Computed values

According to PET-MAD-S 1.6 (machine-learned potential), Ga3Al2AsSb4 (R3m) (-2.4% uniaxial strain along [0001], other dimensions held) has a lowest Γ-point phonon frequency excluding acoustic modes (imaginary reported as negative) of 32.41 cm-1.

At the PET-MAD-S 1.6 (machine-learned potential) level, BaSrMg (Imma) (remark: without LO-TO splitting) shows a maximum zone-center phonon frequency (no LO-TO splitting) of 170 cm-1.

At the r2SCAN+U level, CoSn3(PO4)4 (Pm) shows a NN P–O separation of 1.49 Å, a NN Sn–O separation of 2.01 Å and a NN Co–O separation of 2.03 Å.

At the r2SCAN shifted to the HSE06 gap level, PrPS (Pnma) (remark: 4f levels left out) shows a calculated excess of the optical onset over the energy gap of 0.72 eV, a threshold energy for direct absorption of 10 per micrometer of 2.93 eV, an absorption coefficient at 589 nm from direct transitions of 6.5 per μm and an ideal solar cell efficiency η (thickness L = 0.5 μm, direct absorption) of 12.6 %.